Crystal	Symmetry	System	Theory	Orientationally averaged κ_ph at T = 300 K from the BTE with HSE06 force constants and an artificial mass for one element [W/m·K]	κ_L along the highest-κ_L direction with one element's mass modified (BTE, HSE06, 300 K) [W/m·K]	HSE06 Boltzmann-transport lattice thermal conductivity κ_l along the poorest-conducting direction at 300 K after mass substitution on one element [W/m·K]	Lattice thermal conductivity anisotropy ratio κ_max/κ_min at 300 K (BTE, HSE06, one element's mass changed)	HSE06-BTE mean phonon thermal conductivity κ_ph at 300 K with no isotope disorder and the mass of one element substituted [W/m·K]	HSE06-BTE average phonon linewidth normalized by frequency at 300 K with mass substitution on one element [%]
tetragonal BeGeP2	I-42d	temperature: 300, mass of: Be, mass: 112.4	Boltzmann equation in the hybrid HSE06, with Be's mass set to 112.4	47.01	47.23	46.56	1.01	48.89	0.30
SnGe4Si2	P-1	temperature: 300, mass of: Si, mass: 72.6	Boltzmann equation in the hybrid HSE06, with Si's mass set to 72.6	25.85	26.84	25.32	1.06	27.23	0.43